crystal & symmetry & system & method & remark & result \\
\hline
Tm$_5$S$_7$ & C2/m & - & r²SCAN & - & D(E$_F$) 0.11 per eV per atom \\
WFe$_3$ & Cmcm & - & TM & - & density of electronic states g(E) within roughly 0.4 eV on either side of the Fermi level 0.767 states/eV per atom; spin polarisation near the Fermi level 15.95 %; largest local spin magnetic moment μ$_{spin}$ 2.571 μB \\
α-NaSbS$_2$ & - & - & r²SCAN & - & Fröhlich α (holes) 1.32; binding energy of the hole polaron 38 meV; hole polaron effective mass 0.48 m0; average LO phonon energy 28 meV \\
Na$_4$GeO$_4$ & P$\bar{1}$ & Yb dopant on a Na site, site 2i at 0.26 0.24 0.01, in the growth that favours it most & r2SCAN with HSE06 band edges & further charges may be stable & formation energy with the Fermi level at midgap 0.39 eV \\
CaAuF$_4$ & I4/mcm & - & r²SCAN & - & stiffness coefficient c$_{11}$ 108 GPa; stiffness coefficient c$_{12}$ 59.4 GPa; stiffness coefficient c$_{13}$ 67.0 GPa; stiffness coefficient c$_{33}$ 150 GPa; stiffness coefficient c$_{44}$ 33.2 GPa; stiffness coefficient c$_{66}$ 31.1 GPa \\
K$_3$Y$_2$PuSe$_6$ & C2/m & - & r2SCAN+rVV10 & - & E$_f$ -1.98 eV per atom \\
Ga in place of Si at the interface of NiSi2(111) on Si(111), type B & - & 0.49×10¹⁴ per cm² & r²SCAN & an idealized interface; this method failed its lab check & E$_{seg}$ (from bulk Si) -0.66 eV; segregation energy from bulk NiSi$_2$ 0.46 eV; ΔSBH for electrons (doped − undoped) 0.01 eV \\
Ba$_3$HfIr$_2$O$_9$ & P6$_3$/mmc & - & r²SCAN & - & nearest-neighbour bond length d(Ir–O) 2.01 angstrom; nearest-neighbour bond length d(Hf–O) 2.07 angstrom; nearest-neighbour bond length d(Ba–O) 2.83 angstrom \\
Y3InO6 & R-3 & - & r²SCAN & - & bulk elastic modulus 153 GPa \\
Sr$_2$Ni$_3$CuAs$_4$ & P$\bar{4}$m2 & - & r²SCAN & - & width of the photon-energy range with hyperbolic dispersion 0.00 eV; average interband ε₂ between 800 and 2500 nm 31 \\
TaPo$_2$Cl$_6$ & P$\bar{1}$ & - & r2SCAN+rVV10 & - & Ta 5d orbital occupancy per atom 3.2; Po 6p orbital occupancy per atom 3.6; mean energy of the filled polonium 6p states measured from the valence band edge -2.50 eV; Cl 3p orbital occupancy per atom 5.4; mean energy of the filled chlorine 3p states measured from the valence band edge -3.15 eV \\
V$_6$GeAs & Pm$\bar{3}$ & - & r²SCAN & - & bulk elastic modulus 204 GPa \\
Y2Rh3Cu & R-3m & - & r²SCAN & - & phonon-limited in-plane resistivity ρ$_{ab}$ at 300 K 29.73 micro-ohm cm; c-axis electron-phonon resistivity at 300 K 28.05 micro-ohm cm; electron-phonon interaction constant lambda 0.396; 300 K electron mean free path 4.436 nm \\
orthorhombic AgInS$_2$ & - & In vacancy, in the growth that favours it most & r2SCAN with HSE06 band edges & - & E$_f$(q = +3, E$_F$ = E$_{VBM}$) 1.43 eV; E$_f$(q = +2, E$_F$ = E$_{VBM}$) 1.68 eV; E$_f$(q = +1, E$_F$ = E$_{VBM}$) 1.94 eV; E$_f$(q = -1, E$_F$ = E$_{VBM}$) 3.20 eV \\
LaCo4Ge4 & I4/m & - & r²SCAN & - & stiffness coefficient c$_{16}$ -21.6 GPa \\
ZnSnAsP & I2$_1$2$_1$2$_1$ & - & DD-r2SCANH with spin-orbit coupling & - & calculated energy band gap 1.08 eV \\